## AgYNa<sub>2</sub>I<sub>5</sub>Br (P1, No. 1)
DFT-HSE06 results
Θ<sub>D</sub> (elastic): 103.4 K

## In3Al2P4N (Imm2)
PET-OMAD-S (machine-learned potential) results
Θ<sub>D</sub> (elastic): 353.2 K